chalcopyrite cadmium silicon diarsenide in I-42d by r²SCAN+rVV10 -> r2SCAN-BTE κ_l ∥ a at 300 K 7.74 W/mK, κ_L along b at 300 K (r2SCAN, phonon BTE) 7.74 W/mK, κ_L along c at 300 K (r2SCAN-BTE) 6.87 W/mK, r2SCAN BTE mean free path Λ_50 at 50% thermal conductivity accumulation at 300 K 199.6 nm, average LTC at 300 K excluding isotope scattering, from r2SCAN Boltzmann transport calculations 7.56 W/mK, four-phonon scattering rate of heat-carrying phonons normalized to their total rate at 300 K (Boltzmann equation, r2SCAN functional) 15.0 %
trirutile-type lithium hexafluorotitanate by DFT (r2SCAN) -> r2SCAN-BTE κ_l ∥ a at 300 K 3.07 W/mK, κ_L along b at 300 K (r2SCAN, phonon BTE) 3.07 W/mK, κ_L along c at 300 K (r2SCAN-BTE) 2.16 W/mK, r2SCAN BTE mean free path Λ_50 at 50% thermal conductivity accumulation at 300 K 5.1 nm, average LTC at 300 K excluding isotope scattering, from r2SCAN Boltzmann transport calculations 2.78 W/mK, four-phonon scattering rate of heat-carrying phonons normalized to their total rate at 300 K (Boltzmann equation, r2SCAN functional) 14.6 %
AgZnGaTe3 in Cm by r²SCAN+rVV10 -> r2SCAN-BTE κ_l ∥ a at 300 K 2.70 W/mK, κ_L along b at 300 K (r2SCAN, phonon BTE) 3.45 W/mK, κ_L along c at 300 K (r2SCAN-BTE) 2.56 W/mK, r2SCAN BTE mean free path Λ_50 at 50% thermal conductivity accumulation at 300 K 72.3 nm, average LTC at 300 K excluding isotope scattering, from r2SCAN Boltzmann transport calculations 2.97 W/mK, four-phonon scattering rate of heat-carrying phonons normalized to their total rate at 300 K (Boltzmann equation, r2SCAN functional) 25.0 %
InGeS3 in P-31m by r²SCAN+rVV10 -> r2SCAN-BTE κ_l ∥ a at 300 K 7.15 W/mK, κ_L along b at 300 K (r2SCAN, phonon BTE) 7.15 W/mK, κ_L along c at 300 K (r2SCAN-BTE) 1.91 W/mK, r2SCAN BTE mean free path Λ_50 at 50% thermal conductivity accumulation at 300 K 66.0 nm, average LTC at 300 K excluding isotope scattering, from r2SCAN Boltzmann transport calculations 5.44 W/mK, four-phonon scattering rate of heat-carrying phonons normalized to their total rate at 300 K (Boltzmann equation, r2SCAN functional) 6.4 %
Y2BeO4 in Pnma by DFT (r2SCAN) -> r2SCAN-BTE κ_l ∥ a at 300 K 3.36 W/mK, κ_L along b at 300 K (r2SCAN, phonon BTE) 5.78 W/mK, κ_L along c at 300 K (r2SCAN-BTE) 3.87 W/mK, r2SCAN BTE mean free path Λ_50 at 50% thermal conductivity accumulation at 300 K 28.4 nm, average LTC at 300 K excluding isotope scattering, from r2SCAN Boltzmann transport calculations 4.34 W/mK, four-phonon scattering rate of heat-carrying phonons normalized to their total rate at 300 K (Boltzmann equation, r2SCAN functional) 13.7 %